Computed values

According to HSE06+SOC, NaBeAs in P6_3/mmc, hexagonal has a σaa/τ at zero doping and T = 900 K of 0.00015 ×10¹⁸ per Ω m s and an intrinsic c-axis conductivity per unit relaxation time (σc/τ) at T = 900 K of 5.8e-05 ×10¹⁸ per Ω m s.
At the r2SCAN+SOC level, Pd2As in Cmc2_1, orthorhombic (remark: The undoped crystal's own electrons and holes change the coefficient by 10 μV/K or more up to 10²¹ per cm³ at 300 K, up to 10²¹ at 600 K and up to 10²¹ at 900 K, and the second set's often at heavier doping and lower temperature too. Those values, of which some even have their sign reversed, hang on the overlap, and on giving electrons and holes the same relaxation time. r2SCAN can close a real gap. HSE06 gives these bands no gap) shows a σaa/τ at zero doping and T = 300 K of 170 ×10¹⁸ per Ω m s, a σaa/τ at zero doping and T = 600 K of 170 ×10¹⁸ per Ω m s, a σaa/τ at zero doping and T = 900 K of 180 ×10¹⁸ per Ω m s, a σb/τ (undoped, 300 K) of 170 ×10¹⁸ per Ω m s, a σb/τ (undoped, 600 K) of 170 ×10¹⁸ per Ω m s and a σb/τ (undoped, 900 K) of 170 ×10¹⁸ per Ω m s.
At the HSE06+SOC level, Sc2GeS4 in Pnma, orthorhombic shows a σaa/τ at zero doping and T = 900 K of 2.8e-05 ×10¹⁸ per Ω m s, a σb/τ (undoped, 900 K) of 8.8e-05 ×10¹⁸ per Ω m s and an intrinsic c-axis conductivity per unit relaxation time (σc/τ) at T = 900 K of 4e-05 ×10¹⁸ per Ω m s.
At the r2SCAN+SOC level, rhodium(III) sulfide in Pbcn, orthorhombic (remark: The undoped crystal's own electrons and holes change the coefficient by 10 μV/K or more up to 10¹⁹ per cm³ at 600 K and up to 10²⁰ at 900 K, and the second set's often at heavier doping and lower temperature too. Those values hang on the gap, and on giving electrons and holes the same relaxation time. r2SCAN usually makes a gap too narrow) shows an intrinsic c-axis conductivity per unit relaxation time (σc/τ) at T = 300 K of 0.00053 ×10¹⁸ per Ω m s, an intrinsic c-axis conductivity per unit relaxation time (σc/τ) at T = 600 K of 0.12 ×10¹⁸ per Ω m s and an intrinsic c-axis conductivity per unit relaxation time (σc/τ) at T = 900 K of 1.0 ×10¹⁸ per Ω m s.